At the r²SCAN level, Cr5Si3 in I4/mcm, No. 140 shows a C_V,m at 50 K of 15.2 J/(mol K), a C_V,m at 100 K of 72.0 J/(mol K), a C_V,m at 200 K of 144.0 J/(mol K), a C_V,m at 298 K of 170.4 J/(mol K), a C_V,m at 600 K of 192.0 J/(mol K) and a C_V,m at 1000 K of 196.8 J/(mol K). In experiments on it, the heat capacity is 44.108 cal/(mol K) (298 K). According to r²SCAN+U, Sc4V2O9 in P-3c1, No. 165 has a C_V,m at 50 K of 21 J/(mol K), a C_V,m at 100 K of 93 J/(mol K), a C_V,m at 200 K of 222 J/(mol K), a C_V,m at 298 K of 288 J/(mol K), a C_V,m at 600 K of 348 J/(mol K) and a C_V,m at 1000 K of 364 J/(mol K). At the PBEsol level, ordered Ba0.5Ca0.5Se in R-3m, No. 166 shows an entropy at 298.15 K of 80.92 J/(mol K). At the r²SCAN level, La5Mn2B6 in R-3m, No. 166 shows an E_hull of 16 meV/atom, a cohesive energy E_c of 5.23 eV/atom, a total DOS at the Fermi energy of 0.57 per eV per atom, an unrenormalized Sommerfeld coefficient γ_0 of 17.6 mJ/(mol K²) and a calculated density of 6.22 g/cm3. According to r²SCAN+U, CaNiPd3O8 in R-3m, No. 166 has a phonon contribution to the entropy (T = 50 K) of 13 J/(mol K), a phonon contribution to the entropy (T = 100 K) of 47 J/(mol K), a phonon contribution to the entropy (T = 200 K) of 133 J/(mol K), a phonon contribution to the entropy (T = 298 K) of 217 J/(mol K), a phonon contribution to the entropy (T = 600 K) of 408 J/(mol K) and a phonon contribution to the entropy (T = 1000 K) of 566 J/(mol K). At the r²SCAN level, Zr9Ni2P4 in P4/mbm, No. 127 shows a phonon contribution to the entropy (T = 50 K) of 27 J/(mol K), a phonon contribution to the entropy (T = 100 K) of 122 J/(mol K), a phonon contribution to the entropy (T = 200 K) of 306 J/(mol K), a phonon contribution to the entropy (T = 298 K) of 438 J/(mol K), a phonon contribution to the entropy (T = 600 K) of 688 J/(mol K) and a phonon contribution to the entropy (T = 1000 K) of 876 J/(mol K). According to r²SCAN+U, CeMn(AsO4)2 in I-4m2 has a C_V,m at 50 K of 43 J/(mol K), a C_V,m at 100 K of 110 J/(mol K), a C_V,m at 200 K of 186 J/(mol K), a C_V,m at 298 K of 226 J/(mol K), a C_V,m at 600 K of 274 J/(mol K) and a C_V,m at 1000 K of 289 J/(mol K). According to r²SCAN+rVV10, ordered Ba1.5Sr0.5Cu in C2/m, No. 12 has an E_hull of 24 meV/atom, a cohesive energy E_c of 2.82 eV/atom, a total DOS at the Fermi energy of 0.82 per eV per atom, an unrenormalized Sommerfeld coefficient γ_0 of 5.79 mJ/(mol K²) and a calculated density of 4.06 g/cm3.